First-principles data

When Ge1 Zr1 (Cmcm, No. 63) is calculated with DFT-r2SCAN, the plasma frequency is 3.35 eV, the rms Fermi velocity is 5.25 ×10⁵ m/s, the resistivity times mean free path is 24.5 ×10⁻¹⁶ Ω m², the lowest plasma frequency is 3.23 eV, the highest plasma frequency is 3.57 eV and the resistivity times mean free path along best axis is 22.2 ×10⁻¹⁶ Ω m². When C26H32F2S2 (P-1, No. 2) is calculated with r2SCAN+rVV10, the shear modulus is 4.0 GPa, the Young's modulus is 10.9 GPa, the Poisson ratio is 0.34, the density is 1.37 g/cm³, the hydrostatic bulk modulus is 10.8 GPa and the universal anisotropy index is 2.7. We ran r2SCAN+rVV10 on C16H15N3 (P-1) and found that its mean electron effective mass is 10.00 electron masses. When PdPBr3 (C2/m) is calculated with r2SCAN+rVV10 shifted to the HSE06 gap, the refractive index at long wavelengths is 2.20, the electronic permittivity is 4.84, the refractive index at 589 nm is 2.37, the birefringence at long wavelengths is 0.269, the birefringence at 589 nm is 0.391 and the onset of direct absorption at 1 per μm is 2.55 eV. When chalcopyrite AgGaTe2 is calculated with r2SCAN+rVV10, the specific heat at 300 K is 0.224 J/(g K). When Ge1 Hf1 (Fm-3m, No. 225) is calculated with PBEsol with spin–orbit coupling, the highest phonon energy is 29 meV. We ran DFT-r2SCAN on Ru5 Ti6 W1 (Immm, No. 71) and found that its states at the Fermi level per eV per atom of its element (Ti 3d) is 0.33, its states at the Fermi level per eV per atom of its element (W 5d) is 1.00 and its states at the Fermi level per eV per atom of its element (Ru 4d) is 0.31. When Sr3Sc2HfO9 (P-3m1) is calculated with DFT-PBEsol, the formation energy is -3.05 eV per atom.